r²SCAN predicts that the platinum boride Pt3B2 [R-3c] has an unscreened free-carrier plasma energy ħω_p of 4.99 eV, a smallest eigenvalue of the unscreened plasma frequency tensor of 4.93 eV, a ħω of the lowest plasmon of 21.19 eV, a total solar absorptance of an opaque surface of 48 %, a VLT (10 nm film) of 23 % and a width of the energy range where the principal components of Re ε differ in sign of 0.00 eV.
r2SCAN with HSE06 band edges gives Zn vacancy in Zn2SnSiP4 [I-4] (site 2c at 0 0.5 0.25) (remark: further charges may be stable) a (2+/2-) thermodynamic transition level above the valence band edge of 0.51 eV and a (2+/2-) thermodynamic transition level below the conduction band edge of 1.44 eV.
TM predicts that neutral hydrogen at an interstitial site (H_i) in magnesium iron chromium oxide MgFeCr4O8 [Imm2] (pure-element reservoirs, 28-atom supercell) (remark: doubtful: it includes the strain energy of another functional's geometry) has an energy of formation of 1.57 eV.
r2SCAN+rVV10 gives the barium hafnium arsenide Ba2HfAs3 [Cmcm] a bulk modulus K of 47 GPa.
r²SCAN predicts that Lu3Y13O24 [P1] (remark: signs depend on the cell's orientation) has a linear EO (Pockels) coefficient r11 of 0.08 pm/V, a linear EO (Pockels) coefficient r23 of 0.05 pm/V, a linear EO (Pockels) coefficient r43 of -0.05 pm/V, a linear EO (Pockels) coefficient r32 of -0.05 pm/V, a linear EO (Pockels) coefficient r33 of 0.04 pm/V and a linear EO (Pockels) coefficient r62 of -0.02 pm/V.
SevenNet-0+D3(BJ) (machine-learned potential) predicts that bismuth thiochloride [P3m1] (in the unit cell of BiSBr) has a softest optical mode frequency at q = 0 (negative if unstable) of 78.91 cm^-1.
r2SCAN+D4 predicts that GeSb4Se4 [P3m1] has a calculated minimum direct band gap of 0.29 eV.
r²SCAN gives intermetallic Tm2ZrNi2 [Pnnm] an elastic shear modulus of 24 GPa and a Young's modulus E of 66 GPa.